| formula | symmetry | functional | result |
|---|---|---|---|
| Ta2Nb2CN3 | Amm2 | MACE-MPA-0 (machine-learned potential) | volume of the unit cell 177.3 Å³; number of atoms in the cell 16; volume per atom 11.08 Å³ |
| ordered ZnSiP0.5Sb1.5 | C2 | PET-MAD-S 1.6+D3(BJ) (machine-learned potential) | unit cell volume (16 atoms) 394.0 Å³; volume per atom 24.63 Å³ |
| YCu2Ag2Zn2 | Imm2 | HSE06 | volume of the conventional unit cell (14 atoms) 235.6 Å³ |
| C12H12Br2N2Zn | P-1 | r²SCAN+rVV10 | unit-cell volume (Z = 2) 663.5 Å³ |
| RhPtAgAl | F-43m | PET-OMat-S (machine-learned potential) | unit cell volume 247.1 Å³; number of atoms in the cell 16 |
| SrCu2Sb2 | P4/nmm | PBEsol | volume of the unit cell (Z = 2) 217.4 Å³ |
| CdSiO3 | Pm-3m | PBEsol | unit cell volume (5 atoms) 45.90 Å³ |
| ordered Hf0.5Ti0.5O2 | I-4m2 | SevenNet-0 (machine-learned potential) | unit cell volume 156.1 Å³; number of atoms in the cell 12 |
| CuAlP2Se6 | R3 | vdW-DF-cx | conventional cell volume (hexagonal axes, 30 atoms) 654.3 Å³ |
| Sr2PoS | P4/mmm | PET-MAD-S 1.6 (machine-learned potential) | cell volume V (4 atoms) 135.1 Å³; volume per atom 33.77 Å³ |
| CuReO4 | I-4 | r²SCAN+U+rVV10 | unit-cell volume (Z = 2) 182.2 Å³ |
| Ti12Al3CdP2 | P-6 | PET-OMat-S (machine-learned potential) | unit cell volume 300.0 Å³; number of formula units Z 1 |
| B1 AgBr | - | GFN1-xTB (tight binding) | cell volume V (8 atoms) 201.1 Å³ |
| AgY2CuTe4 | P3m1 | r²SCAN+rVV10 | volume of the unit cell (Z = 1) 236.2 Å³ |
| NiVSe4 | P2/m | r²SCAN+rVV10 | unit cell volume 121.8 Å³; number of formula units Z 1 |
| BaCd | Pm-3m | r2SCAN | cell volume V 76.14 Å³; number of atoms in the cell 2 |
| PbSnSeTe | R3m | PBE | volume of the unit cell (hexagonal axes) 376.6 Å³; number of atoms in the cell 12 |
| LiCa4B3N6 | Im-3m | SevenNet-0 (machine-learned potential) | unit cell volume (Z = 2) 370.3 Å³ |
| Ni13Co2 | C2/m | PET-OMat-S (machine-learned potential) | volume of the conventional unit cell (Z = 2) 323.2 Å³ |
| Zn2SnSiAs4 | I-42m | r2SCAN | unit cell volume 371.7 Å³; number of formula units Z 2; volume per atom 23.23 Å³ |
| CuCrHfSe4 | Imma | r2SCAN | unit-cell volume 608.2 Å³; number of atoms in the cell 28; volume per atom 21.72 Å³ |
| Fe3PtPdNi7 | Pmm2 | EAM (force field) | unit cell volume 139.4 Å³; number of formula units Z 1 |
| Ba3Sr4Mg | P4/mmm | r2SCAN | cell volume V (Z = 1) 445.2 Å³ |
| Sr2ZnSeO6 | Fm-3m | PBEsol | cell volume V (40 atoms) 462.2 Å³ |